Computed values

With r2SCAN+U, we obtain for Gd2ZnTiO6 (P21/c) a frequency of the lowest Γ-point optical mode of 80 cm-1.
Calculations on MnNiP2O7 (#5) with r2SCAN+U yield a frequency of the lowest Γ-point optical mode of 84 cm-1.